DFT results

β-MoTe2 (001) on top of TaMoN (001) | r2SCAN+rVV10 | work of separation (WoS) 1.17 J m-2 | closest atomic contact across the interface 2.86 angstrom | contact potential difference Φ(film) − Φ(substrate) 1.92 eV
F-43m ScPdSb(100) on P42/mnm TiO2(100), fit 2 | r2SCAN+rVV10 | work of separation (WoS) 1.52 J m-2 | closest atomic contact across the interface 2.04 angstrom | interfacial dipole shift -1.27 eV
P63/mmc Zn(0001) on Fm-3m Cu(111), fit 2 | r2SCAN+rVV10 | work of separation (WoS) 2.51 J m-2 | closest atomic contact across the interface 2.60 angstrom | contact potential difference Φ(film) − Φ(substrate) -0.650 eV
R-3m NaHoS2(10-14) on I-42d ZnSiAs2(110) | r2SCAN+rVV10 | work of separation (WoS) 0.60 J m-2 | closest atomic contact across the interface 2.26 angstrom | interfacial dipole shift -1.44 eV
P63/mmc BN(0001) on R-3m AgInO2(01-12) | r2SCAN+rVV10 | work of separation (WoS) 0.48 J m-2 | closest atomic contact across the interface 1.58 angstrom | interfacial dipole shift 0.16 eV
PtSi (101) on top of BaSrTi2O6 (100) [perovskite (110)] | r2SCAN+rVV10 (remark: this method failed a lab check: work of separation) | work of separation (WoS) 1.24 J m-2
Mo (110) on top of t-ZrO2 (100) | r2SCAN+rVV10 (remark: this method failed a lab check: work of separation) | work of separation (WoS) 1.96 J m-2
PtGe2 (010) on top of TiAlN2 (001) [rock salt (100)] | r2SCAN+rVV10 | work of separation (WoS) 1.97 J m-2 | closest atomic contact across the interface 2.71 angstrom | contact potential difference Φ(film) − Φ(substrate) 3.04 eV
Pnma Sr2Ge(001) on Pnna SnWO4(010) | r2SCAN+rVV10 | work of separation (WoS) 1.35 J m-2 | closest atomic contact across the interface 2.41 angstrom | interfacial dipole shift -1.27 eV
SrSi6N8 (010) on top of PbO (100) | r2SCAN+rVV10 | work of separation (WoS) 0.31 J m-2 | closest atomic contact across the interface 3.11 angstrom | interfacial dipole shift 0.44 eV
GaF3 (11-20) on top of MgF2 (101) | r2SCAN+rVV10 | work of separation (WoS) 1.65 J m-2 | closest atomic contact across the interface 1.94 angstrom | interfacial dipole shift 1.97 eV
BaMg2Bi2 (0001) on top of InP (111)B | r2SCAN+rVV10 | work of separation (WoS) 1.21 J m-2 | closest atomic contact across the interface 2.43 angstrom | interfacial dipole shift -1.12 eV
Mg3Sb2 (0001) on top of hexagonal MoTe2 (0001) | r2SCAN+rVV10 | work of separation (WoS) 0.365 J m-2 | closest atomic contact across the interface 3.05 angstrom | interfacial dipole shift -0.245 eV
P63/mmc Hf(0001) on P4/mmm MnPt(101) | r2SCAN+rVV10 | work of separation (WoS) 4.18 J m-2 | closest atomic contact across the interface 2.60 angstrom | contact potential difference Φ(film) − Φ(substrate) -0.38 eV
P213 CoSi(111) on P42/nmc ZrO2(101), fit 2 | r2SCAN+rVV10 (remark: this method failed a lab check: work of separation) | work of separation (WoS) 2.01 J m-2
As2Se3 (010) on top of BaSnO3 (100) | r2SCAN+rVV10 | work of separation (WoS) 0.521 J m-2 | closest atomic contact across the interface 2.78 angstrom | interfacial dipole shift -0.185 eV
Zr (10-11) on top of Pb (111) | r2SCAN+rVV10 | work of separation (WoS) 2.30 J m-2 | closest atomic contact across the interface 3.08 angstrom | contact potential difference Φ(film) − Φ(substrate) 0.311 eV
Na2S (110) on top of Y2Si2O7 (010) | r2SCAN+rVV10 | work of separation (WoS) 1.07 J m-2 | closest atomic contact across the interface 2.27 angstrom | interfacial dipole shift 0.537 eV
PdCoO2 (01-12) on top of InGaN2 (100) [wurtzite (11-20)] | r2SCAN+rVV10 (remark: this method failed a lab check: work of separation) | work of separation (WoS) 1.87 J m-2
Ti3AlN (111) on top of Ba5Ta4O15 (0001) | r2SCAN+rVV10 (remark: this method failed a lab check: work of separation) | work of separation (WoS) 1.64 J m-2
Sn (100) on top of SrAg5 (0001) | r2SCAN+rVV10 | work of separation (WoS) 1.65 J m-2 | closest atomic contact across the interface 2.95 angstrom | contact potential difference Φ(film) − Φ(substrate) 0.574 eV
K2MgH4 (001) on top of SnF4 (001) | r2SCAN+rVV10 | work of separation (WoS) 0.41 J m-2 | closest atomic contact across the interface 2.86 angstrom | interfacial dipole shift -3.56 eV
HfS2 (0001) on top of SiSe2 (010) | r2SCAN+rVV10 | work of separation (WoS) 0.201 J m-2 | closest atomic contact across the interface 3.56 angstrom | interfacial dipole shift 0.187 eV
Sb (0001)/B-ended MoB2 (0001) stack | r2SCAN+rVV10 | interfacial cleavage energy 0.90 J m-2 | contact angle θ 0 degrees | interfacial separation 2.45 angstrom